r²SCAN+rVV10 predicts that C8H8N8S2Zn (P-1, #2) has an energy above hull of 228 meV/atom, a cohesive energy of 4.70 eV/atom and a density of 1.82 g/cm³.

r²SCAN+U gives BaMnB2O6 (R-3, #148) an energy above hull of 21 meV/atom and a density of 4.37 g/cm³.

r²SCAN predicts that Mo2InBi3O12 (C2/c, #15) has an energy above hull of 0.0 meV/atom, a cohesive energy of 4.86 eV/atom, a density of 7.27 g/cm³ and a formation energy with spin-orbit coupling of -1.738 eV/atom.

r²SCAN+rVV10 gives C6H14Cl2CuN6O4 (P2_1/c, #14) an energy above hull of 100 meV/atom, a cohesive energy of 4.35 eV/atom and a density of 1.96 g/cm³.